DFT results

We ran a fit to the RPA's screening (on r2SCAN's bands) on Al4ZrCN4 [R3m] and found that its screening wave vector is 1.37 Å⁻¹. When NaSbO3 [I41] is calculated with a fit to the RPA's screening (on r2SCAN's bands), the screening wave vector is 1.27 Å⁻¹. When Y2ZrO5 [C2/c] is calculated with a fit to the RPA's screening (on r2SCAN's bands), the screening wave vector is 1.41 Å⁻¹. We ran a fit to the RPA's screening (on r2SCAN's bands) on CsZnVO4·H2O [P1] and found that its screening wave vector is 1.32 Å⁻¹.